Computed values

* monoclinic lanthanum(III) tungstate (La$_2$W$_3$O$_{12}$) in C2/c, monoclinic: DFT (PBEsol) volume of the unit cell 1021 Å³, number of atoms in the cell 68
* orthorhombic Ta$_3$Te$_2$ in Cmme, orthorhombic: r²SCAN+rVV10 volume of the unit cell 1196 Å³, number of atoms in the cell 40, volume per atom 29.90 Å³
* cubic Ba$_2$AgSb in Fm$\bar{3}$m, cubic: r2SCAN meta-GGA volume of the unit cell 581.9 Å³, number of atoms in the cell 16, volume per atom 36.37 Å³
* Ba2N2Cl in C2/c: r²SCAN+D3(BJ)-ATM volume of the unit cell 466.5 Å³, number of atoms in the cell 20, volume per atom 23.33 Å³
* Sr2ZnO2I2 in I4/mmm: HSE06+D3 volume of the unit cell 335.7 Å³, number of formula units Z 2
* green phase BaTm$_2$CuO$_5$: r²SCANh volume of the unit cell 470.2 Å³, number of formula units Z 4, volume per atom 13.06 Å³
* Mg3TiCo3Rh in I212121: DFT (PBEsol) volume of the unit cell (32 atoms) 426.9 Å³
* hexagonal MgV$_4$InN$_2$ in P$\bar{6}$m2, hexagonal: r²SCAN+SOC volume of the unit cell (8 atoms) 103.3 Å³
* monoclinic Pb$_4$CuO$_5$ in C2/m, monoclinic: r2SCAN meta-GGA volume of the unit cell 820.4 Å³, number of atoms in the cell 40, volume per atom 20.51 Å³
* cubic CuGa$_3$O$_6$ in Ia$\bar{3}$, cubic: r2SCAN meta-GGA volume of the unit cell 791.2 Å³, number of formula units Z 8
* monoclinic InGaSe$_3$ in C2/m, monoclinic: WC volume of the unit cell (20 atoms) 495.1 Å³, volume per atom 24.76 Å³
* Ru in Im-3m: DFT (PBE) volume of the unit cell (2 atoms) 28.44 Å³